Calculated properties

DFT-r2SCAN run on CoFeP (Pnma), (001) surface plane, outermost layer Fe, subsurface P finished: work function = 4.48 eV
r2SCAN + spin-orbit coupling run on LaP2 (Cc), conduction-band electrons (remark: The undoped crystal's own electrons and holes change the coefficient by 10 μV/K or more up to 10¹⁸ per cm³ at 900 K, and the second set's often at heavier doping and lower temperature too. Those values hang on the gap, and on giving electrons and holes the same relaxation time. r2SCAN usually makes a gap too narrow. HSE06 gives these bands a gap of 1.02 eV) finished: highest power factor over relaxation time (with a coefficient of at least 100 microvolt per K, 300 K) = 3.4 ×10¹⁰ W/(m K² s), highest power factor over relaxation time (with a coefficient of at least 100 microvolt per K, 600 K) = 10 ×10¹⁰ W/(m K² s)
r2SCAN+rVV10 run on In(IO3)3 (R-3) finished: elastic constant (C11) = 85.6 GPa, elastic constant (C12) = 34.1 GPa, elastic constant (C13) = 24.6 GPa, elastic constant (C33) = 53.3 GPa, elastic constant (C44) = 22.6 GPa, elastic constant (C14) = -3.6 GPa
MACE-MPA-0 (machine-learned potential) run on Hf2CoCu3Al2 (P3m1), -0.8% uniaxial strain along [11-20] finished: energy relative to the unstrained cell = 0.542 meV/atom, uniaxial stress, positive in tension = -1.435 GPa
r2SCAN+U run on CuPtF6 (Cc) finished: calculated band gap = 1.85 eV
DFT-r2SCAN run on Pt3Ni3V (P63/m) finished: volume = 13.0 Å³/atom
DFT-r2SCAN run on Li4Ca2MgSi2N6 (C2/m), at 600 K finished: frequency below which heat is carried (50%) = 123 cm-1, frequency below which heat is carried (90%) = 341 cm-1
r2SCAN+rVV10 run on amorphous Si0.5La0.39Zr0.11OxNy (N/(N+O) = 0.2) (remark: a learned potential made the glass; this method failed its lab check; its conductivities tend to be low) finished: Allen-Feldman thermal conductivity at 300 K = 0.652 W/(m K), thermal diffusivity at 300 K = 0.318 mm²/s
r2SCAN+rVV10 run on CdSe (P63mc), (10-10) surface plane, outermost layer half a layer of Cd2Se2, subsurface CdSe finished: outer atoms move out from slab middle (Cd) = -0.66 Å, outer atoms move out from slab middle (Se) = 0.19 Å
DFT-HSE06 run on HfO2 (Pca21), La on Hf's site next to Zr on Hf's site finished: binding energy (positive if they attract) (Fermi level at mid-gap) = 0.01 eV, binding energy (positive if they attract) (between neutral defects) = 0.01 eV
DFT-HSE06 run on IrLaMgGe2 (I-4m2) finished: density of states within about 0.2 eV of the Fermi level = 0.306 states/eV per atom, shear modulus (Hill average) = 63.45 GPa, Young's modulus (Hill average) = 159.5 GPa, elastic constant C11 = 170.4 GPa, elastic constant C12 = 75.85 GPa, elastic constant C13 = 74.39 GPa
DFT-r2SCAN run on Ga2InSc6 (Immm) finished: colour CIELAB (L*) = 76, colour CIELAB (a*) = 2, colour CIELAB (b*) = 5, colour CIELAB (C*) = 6
Stillinger-Weber (force field) run on Cd4SSe2Te (P-4m2), uniaxially strained by -0.5% along [001] finished: energy relative to the unstrained cell = 0.137 meV/atom, uniaxial stress, positive in tension = -0.306 GPa
DFT-r2SCAN run on Ga9Pd2Ho3 (Immm) finished: formation energy = -0.71 eV/atom
r2SCAN+rVV10 run on V2AlC(0001) [P63/mmc]/Sb2S3(101) [Pnma] interface finished: shortest distance across = 2.24 Å, interface dipole = -0.64 eV
DFT-r2SCAN run on NbInBi2O7 (Imma) finished: electrons per atom (filled shells, Bi 6s) = 1.8, band centre from the valence band top (filled shells, Bi 6s) = -8.36 eV, electrons per atom (filled shells, Bi 6p) = 1.2, band centre from the valence band top (filled shells, Bi 6p) = -3.80 eV, electrons per atom (filled shells, In 5s) = 0.5, band centre from the valence band top (filled shells, In 5s) = -4.89 eV